Simulation summary

When CuMnSe2 (P-4m2) is calculated with r2SCAN, the absorption of a small sphere in water (400 to 700 nm) is 8.0 μm²/μm³ and the absorption of a small sphere in water (700 to 1350 nm) is 29 μm²/μm³. We ran r2SCAN on Ag2Zn3Al3 (C2/m) and found that its absorption of a small sphere in water (400 to 700 nm) is 6.2 μm²/μm³ and its absorption of a small sphere in water (700 to 1350 nm) is 2.1 μm²/μm³.